{"compound": "In4Sn3O12", "space_group": "No. 2", "system": "B in an interstitial position", "method": "the study of a defect (r2SCAN, against HSE06's band edges)", "E_form (mid-gap Fermi level, growth conditions favoring the defect) [eV]": -2.35, "interstitial E_f at E_F = E_g/2 (elemental chemical potential) [eV]": -4.96}